We ran PBEsol on PdCo₈ (I4/mmm) and found that its volume of the conventional unit cell (18 atoms) is 197.1 Å³ and its volume per atom is 10.95 Å³.
When ZrS₂ (C2/m) is calculated with r2SCAN, the unit cell volume (18 atoms) is 418.0 Å³ and the volume per atom is 23.22 Å³.
When B1 BaS is calculated with MACE-MPA-0+D3(BJ) (machine-learned potential), the unit cell volume is 262.0 Å³, the number of formula units Z is 4 and the volume per atom is 32.75 Å³.
We ran PBEsol on NaCl and found that its unit cell volume (Z = 4) is 175.5 Å³.
We ran MACE-MPA-0 (machine-learned potential) on Sr₂TiZnO₆ (P4/mmm) and found that its volume of the conventional unit cell (10 atoms) is 125.1 Å³.
When V₁₀Au₂Al₆C₅ (R-3m) is calculated with r2SCAN, the volume of the conventional unit cell (hexagonal axes) is 859.0 Å³ and the number of atoms in the cell is 69.
We ran r2SCAN+D3(BJ) on VHfTaC₃ (I4mm) and found that its cell volume V (Z = 2) is 129.9 Å³.
We ran PET-MAD-S 1.6+D3(BJ) (machine-learned potential) on PN2Br5 (P1) (remark: doubtful: the cell isn't fully relaxed) and found that its cell volume V (8 atoms) is 261.0 Å³.
We ran r2SCAN on YSc₄Ir₅ (P4/mmm) and found that its volume of the unit cell (10 atoms) is 172.1 Å³.
We ran PET-OMat-S (machine-learned potential) on W₃CoSi₈ (Immm) and found that its volume of the conventional unit cell is 321.4 Å³ and its number of atoms in the cell is 24.
We ran PBEsol on Hf₃Te (I-4) and found that its unit cell volume is 686.1 Å³ and its number of atoms in the cell is 32.
When Sc₂CuAl (Amm2) is calculated with PET-OMAD-S (machine-learned potential), the unit-cell volume (8 atoms) is 148.1 Å³.